{"compound": "BN", "space_group": "F-43m", "method": "GGA-PBEsol", "static dielectric constant": 7, "experiment": "static permittivity = 7 (cubic)"}
{"compound": "LaRu₂Ga₂B", "space_group": "P4/mmm, tetragonal", "method": "r²SCAN", "logarithmic average phonon frequency ω_log in r2SCAN [meV]": 18.4, "λ⟨ω²⟩ [meV²]": 89}